r²SCAN run on tetragonal Ba₅Pd₂Bi in No. 140 finished: net spin moment (with spin-orbit coupling) = 0.49 μB per formula unit
r²SCAN run on MAX-phase Mn₂GaC finished: shear modulus = 97 GPa, Young's modulus = 243 GPa
LDA run on B6PBi3Sb2 in P3m1 finished: theoretical band gap = 0.00 eV
r2SCAN with HSE06 band edges run on tetragonal Cu₂InAlSe₄ in No. 121, F dopant on a Se site (F_Se), at the allowed chemical potentials that minimize its formation energy finished: formation energy with Fermi level at valence band top (charge +1) = 1.23 eV, formation energy with Fermi level at valence band top (charge 0) = 2.10 eV, formation energy with Fermi level at valence band top (charge -1) = 2.99 eV